Simulation summary

| Crystal | Symmetry | Method | Result |
|---|---|---|---|
| Cu3MnSe2S2 | Cmm2, orthorhombic | r2SCAN | formation enthalpy -0.41 eV/atom |
| Fr3Os2O8 | R-3m, rhombohedral | HSE06 | maximum absolute local magnetic moment on Os (atomic-sphere integration) 0.52 μ_B; maximum absolute local magnetic moment on O (atomic-sphere integration) 0.14 μ_B |